Calculations on the (100) surface of RhNi3 (Pmmn) (8.2 Å film) with r2SCAN+rVV10 yield a work function of 5.0 eV.

Calculations on YPdP (yttrium palladium phosphide) (No. 194) (+3% (0001) biaxial strain) with PET-OMat-S (machine-learned potential) yield a lowest optical phonon at the zone centre (negative if imaginary) of 22.18 cm⁻¹.